First-principles data

| formula | symmetry | method | result |
|---|---|---|---|
| TiYAs2 | R-3m | r²SCAN | volume of the unit cell (hexagonal axes, 12 atoms) 248.3 Å³; volume per atom 20.69 Å³ |
| ZnGaAlTe4 | I-4 | r2SCAN+rVV10 | unit-cell volume 423.1 Å³; number of formula units Z 2 |
| Sc2Ge2Se7 | C2/m | r²SCAN | cell volume (Z = 2) 598.5 Å³ |
| TaIr7 | Fm-3m | rSCAN | conventional cell volume (Z = 4) 467.6 Å³ |
| Ba6Sb3O | Cmc21 | r2SCAN+rVV10 | cell volume (Z = 4) 1749 Å³ |
| Pb3Ca2As3O12Cl | P63/m | HSE06 | unit cell volume 652.7 Å³; number of formula units Z 2; volume per atom 15.54 Å³ |
| Se | P3221 | rev-vdW-DF2 | unit cell volume (9 atoms) 247.7 Å³ |
| CsCrCl3 (cesium trichlorochromate(II)) | Cc | r2SCAN+U | cell volume 1109 Å³; number of atoms in the cell 40 |
| Al7N3P3As | Imm2 | PBEsol | cell volume (Z = 2) 438.3 Å³ |
| K2Zn2W3O12 | R3 | r²SCAN | unit cell volume (hexagonal axes, 57 atoms) 913.1 Å³ |
| AsI3 | R-3 | vdW-DF2 | unit-cell volume (hexagonal axes, Z = 6) 1075 Å³; volume per atom 44.80 Å³ |
| CaNiPCl | I-4m2 | PBE | volume of the conventional unit cell (16 atoms) 327.9 Å³ |
| La2Ni2Sn | Immm | PET-OMat-S (machine-learned potential) | unit cell volume 225.1 Å³; number of formula units Z 2 |
| SnGe | I-4m2 | LAK | volume of the conventional unit cell 370.2 Å³; number of formula units Z 6 |
| CsCl-type AlPt | - | SOGGA | unit cell volume (Z = 1) 28.44 Å³ |
| Rb2Se2S | Cmc21 | r2SCAN+rVV10 | volume of the conventional unit cell (20 atoms) 649.6 Å³ |